Computed values

| formula | symmetry | case | functional | remark | result |
|---|---|---|---|---|---|
| cubic copper tantalum telluride (Cu₃TaTe₄) | P4̄3m | conduction electrons | HSE06 with spin–orbit coupling | - | Seebeck coefficient at 300 K (doping 1e+18 per cm³) -620 μV/K; Seebeck coefficient at 300 K (doping 1e+19 per cm³) -422 μV/K; Seebeck coefficient at 300 K (doping 1e+20 per cm³) -228 μV/K; Seebeck coefficient at 300 K (doping 1e+21 per cm³) -65 μV/K |
| La2MgTiO6 | P21/c | holes | r²SCAN with spin–orbit coupling | - | Seebeck coefficient at 300 K (doping 1e+18 per cm³) 635 μV/K; Seebeck coefficient at 300 K (doping 1e+19 per cm³) 438 μV/K; Seebeck coefficient at 300 K (doping 1e+20 per cm³) 252 μV/K; Seebeck coefficient at 300 K (doping 1e+21 per cm³) 122 μV/K |
| ZnHfN2 | I-42d | electrons | HSE06 with spin–orbit coupling | - | Seebeck coefficient at 300 K (doping 1e+18 per cm³) -432 μV/K; Seebeck coefficient at 300 K (doping 1e+19 per cm³) -238 μV/K; Seebeck coefficient at 300 K (doping 1e+20 per cm³) -81 μV/K |
| tetragonal CdBeTe₂ | I4̄2d | positive charge carriers (holes) | r²SCAN with spin–orbit coupling | - | Seebeck coefficient at 300 K (doping 1e+18 per cm³) 453 μV/K; Seebeck coefficient at 300 K (doping 1e+19 per cm³) 263 μV/K; Seebeck coefficient at 300 K (doping 1e+20 per cm³) 105 μV/K; Seebeck coefficient at 300 K (doping 1e+21 per cm³) 32 μV/K |
| Cs2S2O8 | P21/c | electrons | r²SCAN with spin–orbit coupling | The electrons are so heavy that they may hop rather than move in bands, which the calculation assumes | Seebeck coefficient at 300 K (doping 1e+18 per cm³) -774 μV/K; Seebeck coefficient at 300 K (doping 1e+19 per cm³) -575 μV/K; Seebeck coefficient at 300 K (doping 1e+20 per cm³) -376 μV/K; Seebeck coefficient at 300 K (doping 1e+21 per cm³) -170 μV/K |
| orthorhombic BaLaAuTe₃ | Cmcm | positive charge carriers (holes) | r²SCAN with spin–orbit coupling | The undoped crystal's own electrons and holes change the coefficient by 10 μV/K or more up to 10¹⁸ per cm³ at 900 K, and the second set's often at heavier doping and lower temperature too. Those values hang on the gap, and on giving electrons and holes the same relaxation time. r2SCAN usually makes a gap too narrow. HSE06 gives these bands a gap of 1.17 eV | Seebeck coefficient at 300 K (doping 1e+18 per cm³) 390 μV/K; Seebeck coefficient at 300 K (doping 1e+19 per cm³) 206 μV/K; Seebeck coefficient at 300 K (doping 1e+20 per cm³) 91 μV/K; Seebeck coefficient at 300 K (doping 1e+21 per cm³) 27 μV/K |
| C6H6N4O3Pb | P-1 | electrons | HSE06 with spin–orbit coupling | The electrons are so heavy that they may hop rather than move in bands, which the calculation assumes | Seebeck coefficient at 300 K (doping 1e+18 per cm³) -739 μV/K; Seebeck coefficient at 300 K (doping 1e+19 per cm³) -541 μV/K; Seebeck coefficient at 300 K (doping 1e+20 per cm³) -342 μV/K; Seebeck coefficient at 300 K (doping 1e+21 per cm³) -140 μV/K |
| perovskite rubidium calcium hydride | - | conduction electrons | r²SCAN with spin–orbit coupling | - | Seebeck coefficient at 300 K (doping 1e+18 per cm³) -505 μV/K; Seebeck coefficient at 300 K (doping 1e+19 per cm³) -309 μV/K; Seebeck coefficient at 300 K (doping 1e+20 per cm³) -132 μV/K; Seebeck coefficient at 300 K (doping 1e+21 per cm³) -34 μV/K |
| tetragonal Cu₂InGaSe₄ | I4̄ | positive charge carriers (holes) | r²SCAN with spin–orbit coupling | The undoped crystal's own electrons and holes change the coefficient by 10 μV/K or more up to 10¹⁹ per cm³ at 600 K and up to 10²⁰ at 900 K, and the second set's often at heavier doping and lower temperature too. Those values, of which some even have their sign reversed, hang on the gap, and on giving electrons and holes the same relaxation time. r2SCAN usually makes a gap too narrow. HSE06 gives these bands a gap of 1.03 eV | Seebeck coefficient at 300 K (doping 1e+18 per cm³) 538 μV/K; Seebeck coefficient at 300 K (doping 1e+19 per cm³) 348 μV/K; Seebeck coefficient at 300 K (doping 1e+20 per cm³) 178 μV/K; Seebeck coefficient at 300 K (doping 1e+21 per cm³) 72 μV/K |
| tetragonal niobium dioxide (NbO₂) | I4₁/a | conduction electrons | HSE06 with spin–orbit coupling | - | Seebeck coefficient at 300 K (doping 1e+18 per cm³) -542 μV/K; Seebeck coefficient at 300 K (doping 1e+19 per cm³) -347 μV/K; Seebeck coefficient at 300 K (doping 1e+20 per cm³) -176 μV/K; Seebeck coefficient at 300 K (doping 1e+21 per cm³) -60 μV/K |
| Hf3O3N2 | Cmc21 | electrons | HSE06 with spin–orbit coupling | - | Seebeck coefficient at 300 K (doping 1e+18 per cm³) -637 μV/K; Seebeck coefficient at 300 K (doping 1e+19 per cm³) -439 μV/K; Seebeck coefficient at 300 K (doping 1e+20 per cm³) -249 μV/K; Seebeck coefficient at 300 K (doping 1e+21 per cm³) -93 μV/K |
| orthorhombic Ca₃Al₂Si₂ | Immm | positive charge carriers (holes) | HSE06 with spin–orbit coupling | - | Seebeck coefficient at 300 K (doping 1e+18 per cm³) 0 μV/K; Seebeck coefficient at 300 K (doping 1e+19 per cm³) 0 μV/K; Seebeck coefficient at 300 K (doping 1e+20 per cm³) 0 μV/K |